Within r2SCAN+rVV10, UCeH₂Cl₄ (P6̄m2) is found to have a mean Bader basin volume (Ce) of 18.6 Å³, a mean Bader basin volume (U) of 20.0 Å³, a mean Bader basin volume (H) of 7.5 Å³ and a mean Bader basin volume (Cl) of 29.8 Å³.
TaHfSe₄ (C2/m) was studied in r2SCAN+rVV10, where its mean Bader basin volume (Hf) equals 12.9 Å³, its mean Bader basin volume (Ta) equals 13.7 Å³ and its mean Bader basin volume (Se) equals 28.6 Å³.
Within r²SCAN, ZnFe₄Sc (F4̄3m) is found to have a mean Bader basin volume (Sc) of 10.6 Å³, a mean Bader basin volume (Fe) of 14.3 Å³ and a mean Bader basin volume (Zn) of 15.4 Å³.
Within r²SCAN, Co₅ZrSi₃ (P6₃/m) is found to have a mean Bader basin volume (Zr) of 13.0 Å³, a mean Bader basin volume (Co) of 12.1 Å³ and a mean Bader basin volume (Si) of 11.5 Å³.